Computed values

Compound & Space group & System & Theory & Density of states within about 0.4 eV of the Fermi level [states/eV per atom] \\
\hline
Sc2ZrGaC & P4/mmm & - & r2SCAN+SOC & 0.379 \\
orthorhombic SrAg2GaSn & Imm2, #44 & neutral vacancy on the strontium sublattice, supercell of 25 atoms & DFT (r2SCAN) & 0.368 \\